Within DFT-r2SCAN, Al2 Dy1 Si2 (P-3m1, #164) (remark: 4f moments left out) is found to have a net magnetic moment μ of 0.00 μB per atom.

SrAu2Al (P63/mmc) was studied in r2SCAN+rVV10, where its net magnetic moment μ equals 0.00 μB per atom.